Crystal	Symmetry	Case	Theory	Remark	Result
B22Ni50W28 metallic glass	-	-	r2SCAN	a learned potential made the glass	volumetric mass density 12.5 g/cm^3
Cd2InSbO6	R3	+2.25% uniaxial strain along [0001], other dimensions held	PBEsol+D3(BJ)	-	calculated energy gap 0.59 eV
ErMo(CN)8·4H2O	P4/nmm	-	r2SCAN+rVV10	-	formation energy -0.38 eV/atom
GePt2SiTa2	Pmn2_1	-	BLYP	-	density of states within about 0.4 eV of the Fermi energy 0.534 states/eV per atom
AlPtScSi	Cmc2_1	-	r2SCAN	-	absolute value of the nuclear quadrupole coupling constant of aluminum 5.29 MHz; highest Al NQR frequency 1.57 MHz; electric field gradient V_zz at Si 0.90 ×10²¹ V/m²
Ba2CaReO6	I4/m	Tc substituting for Re, 1 in 4	r2SCAN	doubtful	substitutional energy 0.82 eV
RbLuS2	R-3m	at 600 K	r2SCAN+rVV10	-	50% thermal conductivity accumulation frequency 57 cm^-1; 90% thermal conductivity accumulation frequency 106 cm^-1
rhombohedral tricalcium silicate	R3m	holes in the valence band	HSE06 + spin-orbit coupling	-	maximum power factor per unit relaxation time (PF/τ) at room temperature 8.1 ×10¹⁰ W/(m K² s); maximum power factor per unit relaxation time (PF/τ) at 600 K 9.7 ×10¹⁰ W/(m K² s); maximum power factor per unit relaxation time (PF/τ) at 900 K 11 ×10¹⁰ W/(m K² s)
KCd(OCN)3	Pnma	-	r2SCAN	-	ratio of bulk modulus to shear modulus 4.12; longitudinal wave velocity 3.66 km/s; transverse sound velocity 1.57 km/s; mean sound speed 1.77 km/s; Debye characteristic temperature 212 K; minimum lattice contribution to the thermal conductivity 0.61 W/m·K
a-As39S27Te34	-	-	r2SCAN with HSE06's shift	a learned potential made the glass; this method failed a lab check: Tauc gap, between like materials	calculated Tauc-plot optical bandgap 0.983 eV
RbLu2CuSe3S	Cmcm	-	HSE06	-	calculated energy gap 2.00 eV
Ni2MnAl	Fm-3m	(110) surface, ending in Ni2MnAl over Ni2MnAl	r2SCAN	-	γ_surf 1.89 J/m2